With r2SCAN+U, we obtain for Al3VO6 (Pna21) a total magnetic moment of 0.00 μB/formula unit.
With GGA-PBEsol, we obtain for GaIn2Ni3 (P-6m2) a total magnetic moment of 0.00 μB/formula unit.
With r²SCAN, we obtain for ScTi2N (Cmmm) a total magnetic moment of 0.00 μB/formula unit.
With r²SCAN, we obtain for Al2Fe3Th (Cmmm) a total magnetic moment of 7.17 μB/formula unit.
With r²SCAN, we obtain for Pt2SnSb (Pmmn) a total magnetic moment of 0.00 μB/formula unit.
With r2SCAN+rVV10, we obtain for Cu6CsP2 (P4/mmm) a total magnetic moment of 0.00 μB/formula unit.
Calculations on D03 Mn3Si with r²SCAN yield a total magnetic moment of 3.00 μB/formula unit.
Calculations on KAg2FeV2O8 (P-3) with r2SCAN+U yield a total magnetic moment of 0.00 μB/formula unit.
Calculations on FePd (P4/mmm) with GGA-PBEsol yield a total magnetic moment of 2.95 μB/formula unit.
With r2SCAN-L, we obtain for CuFe (P4/mmm) a total magnetic moment of 2.75 μB/formula unit.
Calculations on SnTiZr (P6_3/mmc) with r²SCAN yield a total magnetic moment of 0.00 μB/formula unit.
Calculations on Bi2KO2Cl3 (Cmcm) with r²SCAN yield a total magnetic moment of 0.00 μB/formula unit.